Computed values

| crystal | symmetry | functional | result |
|---|---|---|---|
| Ti₄Co₂Pt₃ | P-3m1 | r2SCAN meta-GGA | N_3d(E_F) of Ti in states/(eV·Ti atom) 0.67; N_3d(E_F) of Co in states/(eV·Co atom) 0.12; N_5d(E_F) of Pt in states/(eV·Pt atom) 0.23 |
| Rb₂CaEuP₂ | P-4m2 | r2SCAN+rVV10 | EFG tensor eigenvalue V_zz for P -1.98 ×10²¹ V/m²; asymmetry parameter η of the P EFG tensor 0.56 |